DFT results

RPA+ on HSE06's orbitals run on BN, H migration by the interstitial mechanism, hexagonal, charge +1 (remark: this method missed its lab check) finished: (0 0 1) in-plane migration barrier = 0.85 eV
RPA+ on HSE06's orbitals run on Al2O3, diffusion of the Ga_Al-Vac_Al complex, θ-phase, q=-3 (remark: r2SCAN's value in the smaller cell, where this and the later corrections are taken, differs from the larger cell's by 0.20 eV; this method missed its lab check) finished: diffusion barrier along [0 1 0] = 2.60 eV
HSE06 run on ZnS, Cr diffusing interstitially, zinc-blende, q=+1, unpaired electrons: 5 (remark: this method missed its lab check) finished: barrier to long-range migration in 3D = 0.57 eV
HSE06 run on cubic Sc2O3 (Ia-3, no. 206), Sn diffusing interstitially, bixbyite, q=+4 finished: E_mig for 3D diffusion = 2.49 eV
HSE06 run on monoclinic Ga2O3 (C2/m, no. 12), Ti diffusing interstitially, β-phase, q=+4 finished: migration energy barrier along the [0 0 1] direction = 0.86 eV
CCSD(T) embedded in RPA+ run on Si3N4, Au migration by the interstitial mechanism, β-phase, charge -1 (remark: this method missed its lab check) finished: diffusion barrier along [0 0 1] = 0.14 eV
HSE06 on a learned potential's paths run on cubic Sc5Gd3O12 (Ia-3d, no. 230), Gd diffusing interstitially, ion charge: 3, path: the easiest finished: migration energy ΔEm = 1.81 eV
HSE06 on a learned potential's paths run on tetragonal Bi3O2S3 (I4/mmm, no. 139), O vacancy (Vac_O) diffusion, ion charge: -2, path: the easiest finished: migration energy ΔEm = 0.39 eV
r2SCAN run on cubic Au (Fm-3m, no. 225), O diffusing interstitially, fcc finished: E_mig for 3D diffusion = 0.55 eV
HSE06 run on GaP (F-43m), Ti migration by the vacancy mechanism, zinc-blende, on Ga's site, paired with a vacancy of Ga, charge -2 finished: E_mig for 3D diffusion = 1.98 eV, energy of the highest saddle point for an impurity jump = 0.77 eV
RPA+ on r2SCAN's orbitals run on GaN, In diffusing interstitially, wurtzite, q=+1 (remark: In r2SCAN a form with the displaced host atom further from the guest, or the host further rearranged, lies up to 0.2 eV below the lowest compact form; this method missed its lab check) finished: (0 0 1) in-plane migration barrier = 1.52 eV
r2SCAN run on TiO2, Na diffusing interstitially, rutile, q=+1 (remark: this method missed its lab check) finished: diffusion barrier along [0 0 1] = 0.16 eV
r2SCAN run on cubic CaF2 (Fm-3m, no. 225), Zr diffusing interstitially, fluorite-type, q=+2, unpaired electrons: 2 (remark: r2SCAN's barrier changed by -0.58 eV from the smaller supercell to the larger, so it may not be converged in the cell's size; The lowest form's or the saddle's largest moves, in the smaller cell and then in HSE06, add up to over 0.8 Å, so HSE06's value is less sure) finished: E_mig for 3D diffusion = 3.32 eV
r2SCAN+U on a learned potential's paths run on hexagonal perovskite NiBaO3, Ba vacancy (Vac_Ba) diffusion, ion charge: 2, path: the easiest finished: migration energy ΔEm = 2.60 eV
RPA+ on HSE06's orbitals run on ZnSe, In diffusing interstitially, zinc-blende, q=+3 (remark: this method missed its lab check) finished: barrier to long-range migration in 3D = 1.78 eV
HSE06 run on MoS2, Ni diffusing interstitially, bulk 2H, q=0 (remark: this method missed its lab check) finished: (0 0 1) in-plane migration barrier = 1.16 eV
HSE06 run on cubic MgO (Fm-3m, no. 225), diffusion of the Sn_Mg-Vac_Mg complex, rock-salt, q=0 finished: E_mig for 3D diffusion = 3.03 eV, energy of the highest saddle point for an impurity jump = 3.03 eV
r2SCAN run on hexagonal TaN (P-6m2, no. 187), diffusion of the Al_Ta-Vac_Ta complex, WC-type (remark: 1 of the search's elastic bands or relaxations gave no result, which could hide a lower path) finished: energy barrier for migration within the (0 0 1) plane = 3.51 eV, energy of the highest saddle point for an impurity jump = 1.23 eV, three-dimensional diffusion barrier (upper limit) = 4.35 eV
HSE06 run on cubic C (Fd-3m, no. 227), Si diffusing interstitially, diamond-cubic, q=0, unpaired electrons: 2 (remark: If the spin changes on the way, to 0 unpaired electrons, the barrier in r2SCAN could be as low as 4.75 eV; If the spin changes on the way, to 0 unpaired electrons, the barrier in HSE06 could be as low as 4.83 eV, or lower if opposite spins part) finished: E_mig for 3D diffusion = 6.77 eV
r2SCAN run on TiSi2 (Fddd), Sn migration by the vacancy mechanism, C54, on Ti's site, paired with a vacancy of Ti finished: migration energy barrier along the [1 0 1] direction = 4.06 eV, energy of the highest saddle point for an impurity jump = 0.96 eV, three-dimensional diffusion barrier (upper limit) = 4.29 eV
HSE06 run on hexagonal WS2 (P63/mmc, no. 194), Mo diffusing interstitially, bulk 2H, q=0 (remark: r2SCAN's barrier changed by -0.24 eV from the smaller supercell to the larger, so it may not be converged in the cell's size; In r2SCAN, at the lowest form or the saddle, the supercell's whole layers have slid past each other by 0.3 Å, which one atom in a real crystal can't cause, so the real barrier may differ) finished: energy barrier for migration within the (0 0 1) plane = 0.55 eV
r2SCAN run on cubic AlAs (F-43m, no. 216), diffusion of the Sb_As-Vac_As complex, zinc-blende, q=+1 (remark: The lowest form's or the saddle's largest moves, in the smaller cell and then in HSE06, add up to over 0.8 Å, so HSE06's value is less sure) finished: E_mig for 3D diffusion = 2.91 eV, energy of the highest saddle point for an impurity jump = 2.25 eV
r2SCAN on a learned potential's paths run on MgZn7Se8 (F-43m), Mg migration by the interstitial mechanism, charge: 2, path: the easiest finished: migration energy ΔEm = 0.80 eV
r2SCAN run on HfZrO4, In migration by the interstitial mechanism, ordered ferroelectric, charge +1 (remark: this method missed its lab check) finished: diffusion barrier along [1 0 0] = 1.41 eV
HSE06 run on ZrO2 (P42/nmc), B migration by the interstitial mechanism, tetragonal, charge +3 (remark: With this defect the whole of the smaller supercell can distort from the tetragonal structure, and fall in r2SCAN by 0.2 eV) finished: energy barrier for migration within the (0 0 1) plane = 1.13 eV
r2SCAN run on cubic BAs (F-43m, no. 216), Ag diffusing interstitially, zinc-blende, q=+1 finished: E_mig for 3D diffusion = 1.15 eV
HSE06 run on SnO (P4/nmm), Ru migration by the interstitial mechanism, tetragonal, charge +1, unpaired electrons: 1 (remark: The search reached its limit of time before it had tried every likely hop, so a lower path is likelier than usual) finished: energy barrier for migration within the (0 0 1) plane = 0.91 eV
RPA+ on r2SCAN's orbitals run on GeO2, F migration by the vacancy mechanism, α-quartz, on O's site, paired with a vacancy of O, charge +3 (remark: The guest and the vacancy have formal charges of one sign, so they may repel, and be kept together only by the definition; In r2SCAN a form with the empty site further from the guest, or the host further rearranged, lies up to 0.2 eV below the lowest compact form; this method missed its lab check) finished: diffusion barrier along [0 0 1] = 2.40 eV
r2SCAN on a learned potential's paths run on bcc V, vanadium vacancy (Va_V) diffusion, path: the easiest finished: migration energy ΔEm = 0.57 eV